## C$_{4}$H$_{4}$N$_{6}$S$_{2}$ (C2/c, #15)
r2SCAN+rVV10 results
volume of the unit cell: 718.7 Å³
number of atoms in the cell: 64

## Zr-Ta compound Zr$_{5}$Ta (P$\bar{6}$2m, #189)
GGA-PBEsol results
volume of the unit cell (6 atoms): 129.5 Å³

## Ga$_{4}$PAs$_{2}$Sb (Amm2, #38)
PBE+D3(BJ) results
volume of the unit cell: 378.3 Å³
number of formula units Z: 2
volume per atom: 23.65 Å³

## Pr$_{4}$SiBr$_{6}$ (Pbam, #55)
r2SCAN+rVV10 results
volume of the unit cell: 824.8 Å³
number of atoms in the cell: 22

## SnGe2SiS8 (P-4)
optB88-vdW results
volume of the unit cell: 291.7 Å³
number of formula units Z: 1

## vacancy-ordered double perovskite Cs$_{2}$PdCl$_{6}$
GGA-PBE results
volume of the unit cell (Z = 4): 1179 Å³

## In3AsP2 (Cc)
PET-OMat-S (machine-learned potential) results
volume of the unit cell: 659.3 Å³
number of atoms in the cell: 24
volume per atom: 27.47 Å³

## C$_{10}$H$_{6}$B$_{2}$F$_{4}$N$_{4}$ (C2/m, #12)
rVV10 results
volume of the unit cell (52 atoms): 535.6 Å³

## benjaminite Ag$_{3}$Bi$_{7}$S$_{12}$
r²SCAN results
volume of the unit cell (Z = 2): 1081 Å³

## FeB-type TiSi
MACE-MPA-0 (machine-learned potential) results
volume of the unit cell (Z = 4): 117.8 Å³
volume per atom: 14.72 Å³

## Ba$_{2}$MnIF$_{5}$ (C2/m, #12)
r²SCAN results
volume of the unit cell (Z = 2): 375.8 Å³

## vanadium oxide (V$_{2}$O) (P$\bar{3}$m1, #164)
HSE results
volume of the unit cell (3 atoms): 30.58 Å³

## Ge$_{5}$C (Fmmm, #69)
GGA-PBEsol results
volume of the unit cell (Z = 8): 966.6 Å³
volume per atom: 20.14 Å³

## AgC$_{2}$Sb (P2$_{1}$/m, #11)
r2SCAN+rVV10 results
volume of the unit cell: 183.0 Å³
number of atoms in the cell: 8
volume per atom: 22.88 Å³

## zinc-blende GaSb (F-43m)
GGA-PBEsol results
volume of the unit cell: 228.3 Å³
number of formula units Z: 4

## orthorhombic PdGe
AM05 results
volume of the unit cell: 127.4 Å³
number of atoms in the cell: 8

## GeSb2Se2Te2 (R3m)
rev-vdW-DF2 results
volume of the unit cell (hexagonal axes): 599.0 Å³
number of atoms in the cell: 21

## Y-Ru-Cu compound Y$_{2}$Ru$_{3}$Cu (R$\bar{3}$m, #166)
r²SCAN results
volume of the unit cell (hexagonal axes, 18 atoms): 311.1 Å³

## PdP4S5 (P21/m)
r2SCAN+rVV10 results
volume of the unit cell (20 atoms): 460.4 Å³

## HgZn4Se3Te2 (R3m)
r2SCAN+rVV10 results
volume of the unit cell (hexagonal axes): 773.8 Å³
number of formula units Z: 3

## Ca2Cu2NAs (P-6m2)
HISS results
volume of the unit cell (Z = 1): 100.4 Å³

## calcium gallium aluminum silicide (CaGaAlSi) (P$\bar{3}$m1, #164)
GGA-PBEsol results
volume of the unit cell: 169.9 Å³
number of atoms in the cell: 8

## scheelite-type NaLaW$_{2}$O$_{8}$ (I$\bar{4}$, #82)
HSE results
volume of the unit cell (Z = 2): 335.8 Å³

## Zr-In compound ZrIn$_{2}$ (Fddd, #70)
DFT-LDA results
volume of the unit cell (Z = 8): 523.2 Å³
volume per atom: 21.80 Å³

## thorium zinc germanide (ThZnGe) (P6$_{3}$/mmc, #194)
GGA-PBE results
volume of the unit cell (Z = 2): 130.8 Å³
volume per atom: 21.80 Å³

## strontium zirconium titanium oxide (Sr$_{2}$ZrTiO$_{6}$) (P2$_{1}$/c, #14)
r²SCAN results
volume of the unit cell: 258.2 Å³
number of atoms in the cell: 20
volume per atom: 12.91 Å³

## BeCd$_{2}$Se$_{2}$Te (P3m1, #156)
PET-OMAD-S (machine-learned potential) results
volume of the unit cell (Z = 1): 156.2 Å³

## strontium lead titanium oxide (Sr$_{3}$PbTi$_{2}$O$_{9}$) (P$\bar{3}$m1, #164)
SCAN results
volume of the unit cell (Z = 1): 194.8 Å³

## Mn-Pd compound Mn$_{5}$Pd$_{2}$ (Immm, #71)
r²SCAN results
volume of the unit cell (Z = 2): 206.5 Å³
volume per atom: 14.75 Å³

## Hf-Mn-Ir compound HfMn$_{6}$Ir$_{6}$ (Cmmm, #65)
r²SCAN results
volume of the unit cell (52 atoms): 753.5 Å³
volume per atom: 14.49 Å³

## NaInSnO4 (Pmc21)
r2SCAN+rVV10 results
volume of the unit cell (28 atoms): 340.5 Å³
volume per atom: 12.16 Å³

## strontium lanthanum palladium arsenide (SrLaPd$_{2}$As$_{2}$) (Imm2, #44)
GGA-PBEsol results
volume of the unit cell (24 atoms): 533.7 Å³